First-principles data

Compound & Symmetry & Functional & Result \\
\hline
manganese vanadium oxide (MnV2O6) & C2/m & r²SCAN + spin-orbit coupling & magnetocrystalline anisotropy coefficient 0.027 MJ/m³; magnetic anisotropy energy (MAE) 0.019 meV per magnetic atom; spin contribution to the magnetization 0.50 T \\
PdPt2 & I4/mmm & r²SCAN + spin-orbit coupling & magnetocrystalline anisotropy coefficient 0.98 MJ/m³; magnetic anisotropy energy (MAE) 0.093 meV per magnetic atom; anisotropy field 10 T; magnetic hardness parameter √(K/(μ₀M_s²)) 4.69; theoretical (BH)_max 11 kJ/m³; spin contribution to the magnetization 0.24 T \\
yttrium iron nickel silicide (YFeNiSi2) & I-4m2 & r²SCAN + spin-orbit coupling & magnetocrystalline anisotropy coefficient -0.38 MJ/m³; magnetic anisotropy energy (MAE) -0.18 meV per magnetic atom \\
cesium vanadium chloride (Cs3V2Cl9) & P63/mmc & r²SCAN + spin-orbit coupling & magnetocrystalline anisotropy coefficient -0.088 MJ/m³; magnetic anisotropy energy (MAE) -0.11 meV per magnetic atom \\